| Compound | Symmetry | Theory | Lowest optical vibration at Γ [cm⁻¹] |
|---|---|---|---|
| Cr8 O21 | P1 | DFT-r2SCAN | 32 |
| Fe1 Gd3 O6 | Cmc21 | DFT-r2SCAN | 74 |
| Gd1 Nd1 O3 | Pna21 | DFT-r2SCAN | 65 |